CrVO4-type VPO₄ in No. 63; r²SCAN+U+rVV10; net magnetic moment: 0.00 μB/formula unit
Co-Sn compound CoSn in No. 198; PBEsol; total spin moment: 0.00 μB/formula unit